Computed values

formula & symmetry & system & method & result \\
\hline
A15 AlMo$_3$ & - & - & r2SCAN+rVV10 & electronic DOS in a window of about ±0.4 eV centered on the Fermi energy 0.422 states/eV per atom \\
monoclinic ordered Zr$_{1.5}$Ti$_{0.5}$NbN$_3$ & Pm, monoclinic & uniaxially strained by +1% along [100] & GGA-PBE & electronic DOS in a window of about ±0.4 eV centered on the Fermi energy 0.387 states/eV per atom; strain energy 1.118 meV per atom; σ$_{uniaxial}$ (tensile > 0) 3.371 GPa \\